First-principles data

thallium tungsten chloride Tl2WCl6 (space group I4/mmm, tetragonal); r2SCAN+U+rVV10; bandgap pressure coefficient α_P: -72.6 meV/GPa; calculated V(dE_g/dV): 1.76 eV; calculated logarithmic volume derivative of the minimum direct bandgap: 1.14 eV; volume dependence of the magnetic moment, ∂ln m/∂ln V: 0.05; inverse volume compressibility: 24.2 GPa